Simulation summary

| formula | space group | method | result |
|---|---|---|---|
| Rb$_{4}$Ge(P$_{2}$S$_{6}$)$_{2}$ | C2/c, no. 15 | DFT (PBE) | unit cell volume 2580 Å³; number of formula units Z 4; volume per atom 30.72 Å³ |
| hexagonal Mn5Si3 | P63/mcm | DFT (r2SCAN) | unit-cell volume (Z = 2) 202.2 Å³ |
| Pt$_{4}$Sn$_{5}$ | P6$_{3}$/mmc, no. 194 | DFT (r2SCAN) | conventional cell volume (18 atoms) 379.1 Å³ |
| PdAuSn$_{2}$ | P-3m1, no. 164 | DFT (PBEsol) | unit cell volume (4 atoms) 83.69 Å³ |
| Cu₂MgSiTe₄ | I4̄2m, #121 | DFT (r2SCAN) | unit cell volume 444.6 Å³; number of formula units Z 2; volume per atom 27.79 Å³ |
| ordered Sc$_{0.5}$Ga$_{0.5}$N | P-4m2, no. 115 | MACE-MPA-0 (machine-learned potential) | unit cell volume (4 atoms) 52.60 Å³ |
| BaCaHgP2 | Cmc21 | PET-OMat-S (machine-learned potential) | unit-cell volume 539.0 Å³; number of atoms in the cell 20; volume per atom 26.95 Å³ |
| ZrWCoSi$_{2}$ | I-4m2, no. 119 | SevenNet-l3i5 (machine-learned potential) | cell volume (10 atoms) 154.9 Å³ |
| MgPbSSe | P3m1 | MACE-MPA-0 (machine-learned potential) | volume of the conventional unit cell (Z = 1) 126.1 Å³ |
| beryllium telluride | Fm-3m, no. 225 | GFN1-xTB (tight binding) | unit cell volume 139.3 Å³; number of formula units Z 4 |
| Fe$_{8}$Pt$_{2}$NiPd | C2/m, no. 12 | DFT (PBEsol) | volume of the unit cell (24 atoms) 295.5 Å³ |
| MnNiB₂P₂ | Pm, #6 | DFT (PBEsol) | cell volume V 63.46 Å³; number of formula units Z 1 |
| GaB$_{2}$NAs$_{2}$ | P3m1, no. 156 | PET-OMAD-S (machine-learned potential) | cell volume (Z = 1) 78.18 Å³ |
| thallium arsenic selenide | R3m, no. 160 | DFT (r2SCAN) | unit-cell volume (hexagonal axes, 21 atoms) 632.5 Å³ |
| Co$_{4}$Pd$_{4}$PtNi$_{4}$ | I4/m, no. 87 | DFT (PBEsol) | unit cell volume (26 atoms) 317.4 Å³ |
| LiSr$_{4}$B$_{3}$N$_{6}$ | Im-3m, no. 229 | r2SCAN+rVV10 | volume of the unit cell 408.0 Å³; number of formula units Z 2; volume per atom 14.57 Å³ |